Calculated properties

IrPt2Ga8 (space group C2/m)
functional: r2SCAN
resistivity times mean free path along worst axis: 22.2 ×10⁻¹⁶ Ω m²

Sr2Cu2Al (space group C2/c)
functional: r2SCAN
resistivity times mean free path along worst axis: 37.0 ×10⁻¹⁶ Ω m²

MgZr4Ru5 (space group P4/mmm)
functional: r2SCAN
resistivity times mean free path along worst axis: 16.8 ×10⁻¹⁶ Ω m²

zirconium diphosphide (ZrP2) (space group I4/mcm)
functional: r2SCAN
resistivity times mean free path along worst axis: 39.2 ×10⁻¹⁶ Ω m²

Sc5Pd2Ga5 (space group Immm)
functional: r2SCAN
resistivity times mean free path along worst axis: 24.1 ×10⁻¹⁶ Ω m²

YMg2Cu2 (space group P21/m)
functional: r2SCAN
resistivity times mean free path along worst axis: 21.2 ×10⁻¹⁶ Ω m²

YCuZn (space group P-62m)
functional: r2SCAN
resistivity times mean free path along worst axis: 20.9 ×10⁻¹⁶ Ω m²

ScNi8In3 (space group P3m1)
functional: r2SCAN
resistivity times mean free path along worst axis: 16.5 ×10⁻¹⁶ Ω m²
spin polarisation of current: 39 %

Y3Pd2In4 (space group P-6)
functional: r2SCAN
resistivity times mean free path along worst axis: 68.6 ×10⁻¹⁶ Ω m²

VCrGaC (space group P-3m1)
functional: r2SCAN
resistivity times mean free path along worst axis: 75.8 ×10⁻¹⁶ Ω m²

V2MoGe6 (space group C222)
functional: r2SCAN
resistivity times mean free path along worst axis: 48.1 ×10⁻¹⁶ Ω m²

Ca4CuZn3 (space group Pmm2)
functional: r2SCAN
resistivity times mean free path along worst axis: 23.8 ×10⁻¹⁶ Ω m²

Au2MnSn (space group P4/mmm)
functional: r2SCAN
resistivity times mean free path along worst axis: 16.0 ×10⁻¹⁶ Ω m²
spin polarisation of current: 9 %

MgIrPdGa (space group Pmmm)
functional: r2SCAN
resistivity times mean free path along worst axis: 19.5 ×10⁻¹⁶ Ω m²

Zr3Al5 (space group Pmmm)
functional: r2SCAN
resistivity times mean free path along worst axis: 18.7 ×10⁻¹⁶ Ω m²

Mg3RhAl3Ge2 (space group P-62m)
functional: r2SCAN
resistivity times mean free path along worst axis: 13.3 ×10⁻¹⁶ Ω m²